Calculated properties

Crystal, Space group, Method, Result
hexagonal Al5Co2, P63/mmc, AM05, net magnetic moment μ 0.0 μB/atom
hexagonal W3TiN6, P63/mcm, r2SCAN, E_f -0.7 eV/atom
monoclinic OsAg3Br2F6, C2/m, r2SCAN, average Bader volume per Ag atom 21.8 Å³; average Bader volume per Os atom 10.6 Å³; average Bader volume per Br atom 31.5 Å³; average Bader volume per F atom 14.2 Å³
trigonal Ti2Pb2Cs2O7, P-3m1, r2SCAN, electron occupation of the 5p subshell per cesium atom 5.9; VBM-referenced center of mass of the occupied Cs 5p partial DOS -6.38 eV; electron occupation of the 6s subshell per lead atom 1.7; VBM-referenced center of mass of the occupied Pb 6s partial DOS -5.26 eV; electron occupation of the 6p subshell per lead atom 1.1; VBM-referenced center of mass of the occupied Pb 6p partial DOS -1.98 eV